Crystal; Space group; Method; Average interband ε₂ between 800 and 2500 nm
ScZrN; P3m1; r2SCAN; 22
ScZr2AlN; P4/mmm; r2SCAN; 19
Pt₁₅ZnSn₄; P4/mmm; r2SCAN; 28
Zr₂SiAsS₂; P-4m2; r2SCAN; 13
Sn₃Se₃S; Cmcm; r2SCAN+rVV10; 10
TaReSi; Ima2; r2SCAN; 32
Sc₆GaP₂S₃; C2/m; r2SCAN; 17
Hf10Si7; P-31m; r2SCAN; 35
CaRh₃Ge₆; Cmcm; r2SCAN; 27
BaMg₃Pb₂; C2/m; r2SCAN; 24
TiRh2Zn; P4/mmm; r2SCAN; 32
YFe6Si6; P6/mmm; r2SCAN; 35
NbNi₆Ge; P-6m2; r2SCAN; 42
hexagonal MgB₂; -; r2SCAN; 3.0
RuRh₆Ga; P4/mmm; r2SCAN; 94
ThNiAs; I4₁md; r2SCAN; 23